Computed values

When a lithium antisite on the aluminum site (LiAl) in LiAlSi₂O₆ [C2/c, monoclinic] is calculated with r2SCAN with HSE06 band edges (remark: further charges may be stable), the zero-phonon transition energy for electron capture by the q = -1 defect is 4.80 eV, the d_FC (electron capture, initial charge state -1) is 1.56 eV, the average phonon energy ⟨ħω⟩ for electron trapping at a defect of charge -1 is 86 meV, the lower limit of the Huang-Rhys parameter for electron capture at q = -1 is 18.2, the classical barrier for nonradiative electron capture in the -1 charge state is 1.69 eV and the E_em (radiative e⁻ capture, initial charge -1) is 3.25 eV.
We ran r2SCAN+rVV10 on the AgCd₂GaS₄ (110) [Pmn2₁]/Zr₃N₄ (100) [Pnma] interface and found that its work of separation W_sep is 1.04 J/m2, its shortest film–substrate distance is 2.08 angstrom and its interfacial dipole is 0.95 eV.
When AgPdTe4 [C2/m] is calculated with r2SCAN+rVV10, the Fermi-level density of states g(E_F) in the presence of SOC is 0.41 per eV per atom.
When InVO₄ [Pnc2, orthorhombic] (T/K = 300) is calculated with DFT-r2SCAN, the frequency at which the normalised accumulated lattice thermal conductivity reaches 50% is 71 cm⁻¹ and the frequency at which the normalised accumulated lattice thermal conductivity reaches 90% is 192 cm⁻¹.
When Be2SrAs2 [P-3m1] is calculated with DFT-HSE06, the wavenumber of the lowest-lying optical phonon at the Brillouin zone centre (negative if imaginary) is 79.25 cm⁻¹.
When Ba₂MgN₆Si₆O₆ [R3̄, rhombohedral] is calculated with DFT-PBEsol, the theoretical smallest direct gap is 4.294 eV.
When ScRh₂Ge [P4/mmm, tetragonal] is calculated with DFT-r2SCAN, the reflectance at 450 nm is 53 %, the reflectance at 550 nm is 48 %, the reflectance at 633 nm is 50 % and the reflectance at 650 nm is 50 %.
We ran DFT-r2SCAN on MgAu5Zn [P4/mmm] and found that its Re(ε) at 633 nm is -20 and its dielectric loss factor ε″ at 633 nm wavelength is 7.2.
When PdPt₅ [C2/m, monoclinic] is calculated with DFT-r2SCAN, the average volume per atom is 15.2 Å3/atom.
We ran DFT-r2SCAN on Nb₄ZnB [P4/mcc, tetragonal] and found that its elastic stiffness constant C11 is 278 GPa, its elastic stiffness constant C12 is 143 GPa, its elastic stiffness constant C13 is 135 GPa, its elastic stiffness constant C33 is 296 GPa, its elastic stiffness constant C44 is 127 GPa and its elastic stiffness constant C66 is 117 GPa.
When NaCa₂TcO₅ [Immm, orthorhombic] is calculated with DFT-r2SCAN, the heat of formation is -2.37 eV atom⁻¹.
We ran DFT-r2SCAN on RaZnCm₂S₅ [I4/mcm, tetragonal] and found that its average volume per atom is 23.5 Å3/atom.
We ran DFT-r2SCAN on LiCaPdF₆ [P4₂nm, tetragonal] and found that its magnetic moment per atom is 0.11 Bohr magnetons per atom.
We ran DFT-r2SCAN on Fe₅₇Ni₁₂Si₁₇B₁₄ glass (remark: a learned potential made the glass; this method failed its lab check) and found that its lattice thermal conductivity at room temperature is 0.86 W/m·K.
When Al₄Ge₂SiBS₄ [P3m1, trigonal] is calculated with DFT-r2SCAN, the average volume per atom is 20.3 Å3/atom.
When CaPtZn11 [C2/m] is calculated with DFT-r2SCAN, the bulk modulus is 92 GPa.